Computed values

## Al3RhSc3Si2 in P-62m, hexagonal
r²SCAN results
mean Bader basin volume (Sc): 11.3 Å³
mean Bader basin volume (Rh): 32.9 Å³
mean Bader basin volume (Al): 9.1 Å³
mean Bader basin volume (Si): 29.2 Å³

## Mn(NH2SO3)2·4H2O in P2_1/c, monoclinic
HSE06 results
calculated least direct gap: 5.65 eV

## CuLi7 in Cmmm, orthorhombic, +4.5% shear strain between [010] and [100]
HSE06 results
remark: doubtful: it relaxed to a cell whose proportions differ from the given one's by over 8%
density of states within about 0.2 eV of the Fermi level: 0.361 states/eV per atom
energy relative to the unstrained cell: 1.664 meV/atom
shear stress: 0.569 GPa

## Ir5Sc2P2 in P4/mmm, tetragonal
r²SCAN results
absorption of a small sphere in water (400 to 700 nm): 10 μm²/μm³
absorption of a small sphere in water (700 to 1350 nm): 3.2 μm²/μm³

## olivine-type Mg2SiSe4
r²SCAN results
band gap's slope at 300 K (by vibrations at a fixed lattice): -0.53 meV/K
band gap's zero point shift (by vibrations at a fixed lattice): -144 meV
band gap's shift at 300 K (by vibrations at a fixed lattice): -241 meV

## Al2WAs4 in P1, triclinic
r²SCAN+rVV10 results
remark: the magnetic order is undecided
net moment: 0.00 μB per atom

## TlUP2O8 in P-3m1, trigonal
r²SCAN+U results
electron density of states mass: 7.3 m_e
effective density of conduction states at 300 K: 5e+20 per cm³
distance to the next conduction band of its spin: 0.07 eV
distance to the conduction bottom of the other spin: 0.24 eV
hole density of states mass: 22 m_e
effective density of valence states at 300 K: 2.7e+21 per cm³

## AuRu4Hf5 in P4/mmm, tetragonal
r²SCAN results
wavelength (dip in reflectance): 440 nm
reflectance (dip in reflectance): 42 %

## Ba4SrInGa5 in P-6m2
r²SCAN results
resistivity times mean free path along worst axis: 56.2 ×10⁻¹⁶ Ω m²

## RhPt2Zn3 in P4/mmm
r²SCAN results
permittivity at 633 nm (ε1): -4.9
permittivity at 633 nm (ε2): 20

## Mg2GeO4 in Imma
r²SCAN results
highest phonon frequency: 797 cm-1
highest longitudinal phonon frequency at gamma: 797 cm-1
mean phonon frequency: 421 cm-1
Debye temperature of the mean phonon frequency: 807 K
widest phonon gap: 0 cm-1
zero point energy: 78.3 meV/atom

## Pt3FeCa2Ge4 in P-4m2, tetragonal
r²SCAN results
sizes of spin moments (with spin-orbit coupling, Fe): 2.84 μB

## LiZnInS3 in R3m
r²SCAN results
volume: 19.2 Å³ per atom

## TiCrLaO6 in P-31c, trigonal
HSE06 results
calculated band gap: 1.97 eV

## SrSnS2 in P21/m
PET-OMAD-S (machine-learned potential) results
energy of formation: -1.32 eV per atom

## IrFeSb6 in C2/m, monoclinic
r²SCAN+rVV10 results
mean Bader basin volume (Fe): 13.6 Å³
mean Bader basin volume (Ir): 22.5 Å³
mean Bader basin volume (Sb): 26.5 Å³